We ran r²SCAN on the 237Np Mössbauer spectrum of BaNpO4(OH)·H2O (space group P-1) and found that its average isomer shift relative to NpAl2 is -78 mm/s.